Simulation summary

formula; space group; method; result
In2GaTeSe2; P3m1; r2SCAN+D3(BJ); formation energy -0.56 eV per atom
TiPd2Au2; C2/m; r2SCAN; states at the Fermi level 0.52 per eV per atom